4H-carborundum, Li incorporated on the C sublattice, site 2a at 0 0 0.19 / DD-RSH-CAM (remark: further charges may be stable) / E(0/-) - E_VBM: 2.37 eV / E_CBM - E(0/-): 0.99 eV
ordered Ga₀.₈₇₅Al₀.₁₂₅As (space group F4̄3m, #216), Si incorporated on the Ga sublattice, site 4a at 0 0 0 / HSE06 hybrid DFT (remark: further charges may be stable) / E(+/0) - E_VBM: 1.46 eV / E_CBM - E(+/0): 0.00 eV